Computed values

Task: estimate the r2SCAN+rVV10 result for Ba2GeTe2S2 (P2_1/m) (evaluated at temperature T = 300 K).
Answer: κL along a in a single 100 nm grain 0.76 W/mK, lattice thermal conductivity along the b axis within a single 100 nm grain 1.2 W/mK and c-axis lattice thermal conductivity of a single 100 nm grain 0.84 W/mK

Q: What does DFT (r2SCAN) give for Sr2VN3 (C2/c) (at 300 K)?
A: The κL along a in a single 100 nm grain is 2.1 W/mK, the lattice thermal conductivity along the b axis within a single 100 nm grain is 1.2 W/mK and the c-axis lattice thermal conductivity of a single 100 nm grain is 1.4 W/mK.

Q: What does DFT (r2SCAN) give for BaUO4 (Pbcm) (at 300 K)?
A: The κL along a in a single 100 nm grain is 1.6 W/mK, the lattice thermal conductivity along the b axis within a single 100 nm grain is 2.4 W/mK and the c-axis lattice thermal conductivity of a single 100 nm grain is 2.7 W/mK.

Task: estimate the DFT (r2SCAN) result for SmBi2O4I (P4/mmm) (evaluated at temperature T = 300 K).
Answer: κL along a in a single 100 nm grain 6.0 W/mK, lattice thermal conductivity along the b axis within a single 100 nm grain 6.0 W/mK and c-axis lattice thermal conductivity of a single 100 nm grain 0.74 W/mK

Task: estimate the DFT (r2SCAN) result for CuMn2GeS4 (I-42m) (evaluated at temperature T = 300 K).
Answer: κL along a in a single 100 nm grain 1.9 W/mK, lattice thermal conductivity along the b axis within a single 100 nm grain 1.9 W/mK and c-axis lattice thermal conductivity of a single 100 nm grain 1.7 W/mK

Q: What does DFT (r2SCAN) give for Sr2MnS3 (Pnma) (evaluated at temperature T = 300 K)?
A: The κL along a in a single 100 nm grain is 1.5 W/mK, the lattice thermal conductivity along the b axis within a single 100 nm grain is 2.4 W/mK and the c-axis lattice thermal conductivity of a single 100 nm grain is 1.0 W/mK.

Q: What does r2SCAN+rVV10 give for SnSeS (P63mc) (at 600 K)?
A: The κL along a in a single 100 nm grain is 4.0 W/mK, the lattice thermal conductivity along the b axis within a single 100 nm grain is 4.0 W/mK and the c-axis lattice thermal conductivity of a single 100 nm grain is 0.47 W/mK.

Q: What does DFT (r2SCAN) give for SrCaZnAsP (Cmc21) (at 300 K)?
A: The κL along a in a single 100 nm grain is 2.6 W/mK, the lattice thermal conductivity along the b axis within a single 100 nm grain is 1.3 W/mK and the c-axis lattice thermal conductivity of a single 100 nm grain is 1.7 W/mK.

Task: estimate the DFT (r2SCAN) result for copper selenate (CuSeO4) (C2/c) (evaluated at temperature T = 300 K).
Answer: κL along a in a single 100 nm grain 5.6 W/mK, lattice thermal conductivity along the b axis within a single 100 nm grain 1.8 W/mK and c-axis lattice thermal conductivity of a single 100 nm grain 4.3 W/mK

Task: estimate the DFT (r2SCAN) result for Cu4CrSe4 (I-42m) (at 300 K) (remark: metallic, and in good metals electrons carry most of the heat; the lattice part leaves out scattering by electrons, so may be too high).
Answer: κL along a in a single 100 nm grain 1.5 W/mK, lattice thermal conductivity along the b axis within a single 100 nm grain 1.5 W/mK and c-axis lattice thermal conductivity of a single 100 nm grain 1.4 W/mK

Task: estimate the r2SCAN+rVV10 result for K3Ca2UTe6 (C2/m) (evaluated at temperature T = 300 K).
Answer: κL along a in a single 100 nm grain 1.7 W/mK, lattice thermal conductivity along the b axis within a single 100 nm grain 1.4 W/mK and c-axis lattice thermal conductivity of a single 100 nm grain 1.2 W/mK

Q: What does DFT (r2SCAN) give for copper tetraborate (CuB4O7) (Cmcm) (evaluated at temperature T = 600 K)?
A: The κL along a in a single 100 nm grain is 8.1 W/mK, the lattice thermal conductivity along the b axis within a single 100 nm grain is 7.4 W/mK and the c-axis lattice thermal conductivity of a single 100 nm grain is 12 W/mK.